Simulation summary

Within r²SCAN+rVV10, orthorhombic La4PTe3 in Cmmm is found to have a Bader volume averaged over La sites of 24.2 Å^3, a Bader volume averaged over P sites of 33.9 Å^3 and a Bader volume averaged over Te sites of 42.4 Å^3. triclinic BaPd(IO3)4 in P1 was studied in r²SCAN, where its Bader volume averaged over Ba sites equals 24.6 Å^3, its Bader volume averaged over Pd sites equals 18.9 Å^3, its Bader volume averaged over I sites equals 17.1 Å^3 and its Bader volume averaged over O sites equals 15.9 Å^3. Within r²SCAN, orthorhombic La2RuCu in Amm2 is found to have a Bader volume averaged over La sites of 23.8 Å^3, a Bader volume averaged over Ru sites of 26.3 Å^3 and a Bader volume averaged over Cu sites of 21.2 Å^3. Mg6AuIn2 in P-62m was studied in r²SCAN, where its Bader volume averaged over Mg sites equals 8.0 Å^3, its Bader volume averaged over Au sites equals 48.2 Å^3 and its Bader volume averaged over In sites equals 48.6 Å^3. Within r²SCAN, Rb3In(IO3)6 in P-1 is found to have a Bader volume averaged over Rb sites of 25.9 Å^3, a Bader volume averaged over In sites of 11.8 Å^3, a Bader volume averaged over I sites of 16.2 Å^3 and a Bader volume averaged over O sites of 16.6 Å^3. Within r²SCAN+rVV10, AlNS2Cl4 in Pnma is found to have a Bader volume averaged over Al sites of 4.5 Å^3, a Bader volume averaged over N sites of 14.6 Å^3, a Bader volume averaged over S sites of 24.5 Å^3 and a Bader volume averaged over Cl sites of 33.9 Å^3. Within r²SCAN, hexagonal Zr5FeBi3 in P-62m is found to have a Bader volume averaged over Zr sites of 17.3 Å^3, a Bader volume averaged over Fe sites of 19.2 Å^3 and a Bader volume averaged over Bi sites of 30.9 Å^3. Within r²SCAN, Ba4Pd2Ag in Cm is found to have a Bader volume averaged over Ba sites of 35.8 Å^3, a Bader volume averaged over Pd sites of 38.2 Å^3 and a Bader volume averaged over Ag sites of 42.0 Å^3.